DFT results

With DFT-r2SCAN, we obtain for cubic Y4In3Cu (#229) a volume of the conventional unit cell (Z = 2) of 406.2 Å³.
Calculations on monoclinic Cu2TiO3 (#12) with DFT-HSE06 yield a unit-cell volume of 302.6 Å³ and a number of formula units Z of 4.
Calculations on monoclinic Pd5PtAg2 (#10) with DFT-PBEsol yield a unit cell volume of 120.3 Å³, a number of atoms in the cell of 8 and a volume per atom of 15.04 Å³.
With DFT-r2SCAN, we obtain for trigonal NaZr3Te6 (#162) a cell volume V of 331.0 Å³ and a number of formula units Z of 1.
Calculations on rhombohedral Mg4Zn3O7 (#166) with SevenNet-l3i5 (machine-learned potential) yield a volume of the conventional unit cell (hexagonal axes) of 415.1 Å³ and a number of formula units Z of 3.
With DFT-r2SCAN, we obtain for tetragonal LaZnGeO (#129) a unit cell volume (Z = 2) of 153.1 Å³ and a volume per atom of 19.14 Å³.
Calculations on NiAs-type AlAs (P63/mmc) with HSEsol+SOC yield a volume of the unit cell (4 atoms) of 70.72 Å³.
With DFT-PBEsol, we obtain for monoclinic In3Al2As5 (#12) a cell volume V of 416.3 Å³ and a number of formula units Z of 2.
Calculations on monoclinic Au4Cu2Zn3 (#12) with DFT-PBEsol yield a cell volume V of 264.5 Å³ and a number of formula units Z of 2.
With HSEsol, we obtain for tetragonal YB4 (#127) a volume of the conventional unit cell of 198.2 Å³ and a number of atoms in the cell of 20.
Calculations on fluorite CeO2 with r2SCAN+D3 yield a unit-cell volume of 159.6 Å³, a number of formula units Z of 4 and a volume per atom of 13.30 Å³.
With DFT-r2SCAN, we obtain for Al15Sn8WO32 (P1) a unit cell volume (Z = 1) of 804.7 Å³.
Calculations on monoclinic Pb3O4 (#12) with DFT-r2SCAN yield a cell volume V of 244.2 Å³ and a number of formula units Z of 2.
Calculations on Rh2O3(II)-type In2O3 with DFT-r2SCAN yield a unit cell volume of 246.8 Å³, a number of formula units Z of 4 and a volume per atom of 12.34 Å³.
With DFT (LDA), we obtain for tetragonal NbPtSi (#129) a cell volume V of 90.68 Å³ and a number of formula units Z of 2.
With r2SCAN+U, we obtain for tetragonal AlCrTaO6 (#102) a volume of the conventional unit cell (Z = 2) of 180.2 Å³.